Ba$_{2}$Ga in I4/mmm by PBEsol => volume of the conventional unit cell 241.2 Å³, number of atoms in the cell 6
tetragonal CsAuCl$_{3}$ perovskite by rVV10 => volume of the conventional unit cell 598.8 Å³, number of atoms in the cell 20
CaTi$_{2}$SnO$_{6}$ in Fm-3m by PBE => volume of the conventional unit cell (Z = 4) 480.3 Å³
CaCdPt$_{5}$Zn$_{5}$ in P3m1 by PBEsol => volume of the conventional unit cell 205.9 Å³, number of formula units Z 1
CuTlI$_{4}$ in I-4 by PET-OMat-S+D3(BJ) (machine-learned potential) => volume of the conventional unit cell 441.7 Å³, number of atoms in the cell 12
ZrGa2-type TiAl$_{2}$ by AM05 => volume of the conventional unit cell (Z = 4) 186.7 Å³, volume per atom 15.56 Å³
LiGaAlSbO$_{6}$ in Pna2$_{1}$ by r2SCAN => volume of the conventional unit cell 410.0 Å³, number of atoms in the cell 40
Sc$_{2}$GeS$_{4}$ in Pnma by r2SCAN => volume of the conventional unit cell 593.6 Å³, number of formula units Z 4, volume per atom 21.20 Å³
NbIrZn in Cmcm by r2SCAN => volume of the conventional unit cell (12 atoms) 188.8 Å³
CdZnO2 in Pmn21 by PET-OMAD-S (machine-learned potential) => volume of the conventional unit cell (8 atoms) 109.7 Å³
Co$_{2}$NiZn$_{7}$O$_{10}$ in P3m1 by PBE+U => volume of the conventional unit cell (Z = 1) 247.4 Å³
Ga$_{3}$BP$_{3}$Sb in P3m1 by PBEsol => volume of the conventional unit cell (8 atoms) 157.1 Å³
MgAg$_{2}$PbS$_{4}$ in P-42m by PET-OMAD-S (machine-learned potential) => volume of the conventional unit cell 192.2 Å³, number of formula units Z 1, volume per atom 24.02 Å³
Mg2HfB6 in P6/mmm by r²SCAN+rVV10 => volume of the conventional unit cell (9 atoms) 87.48 Å³
Sr$_{2}$Ni$_{5}$Ga$_{4}$ in Fmmm by r2SCAN => volume of the conventional unit cell (44 atoms) 750.2 Å³
Y2Te3 in Fddd by r²SCAN+rVV10 => volume of the conventional unit cell 2779 Å³, number of formula units Z 16
CaZn$_{2}$ in Imma by revPBE => volume of the conventional unit cell 265.4 Å³, number of formula units Z 4
PoTe2 in P-3m1 by HSE06+D3 => volume of the conventional unit cell 96.45 Å³, number of formula units Z 1
Fe$_{3}$PdPt$_{3}$Ni$_{2}$ in Cm by r2SCAN => volume of the conventional unit cell (18 atoms) 240.3 Å³, volume per atom 13.35 Å³
Mg$_{2}$Ni$_{3}$Si Laves phase by PBEsol => volume of the conventional unit cell (hexagonal axes, 18 atoms) 231.6 Å³
IrAlO$_{4}$ in I4$_{1}$md by HISS => volume of the conventional unit cell (24 atoms) 228.3 Å³, volume per atom 9.513 Å³
Rb2Pd3Se4 in Fmmm by AM05 => volume of the conventional unit cell (Z = 4) 996.7 Å³
tungsten carbide in Fm-3m by r2SCAN => volume of the conventional unit cell 83.52 Å³, number of formula units Z 4, volume per atom 10.44 Å³
MnCoAl$_{4}$O$_{8}$ in F-43m by r2SCAN (remark: not the ground state) => volume of the conventional unit cell 540.4 Å³, number of atoms in the cell 56, volume per atom 9.649 Å³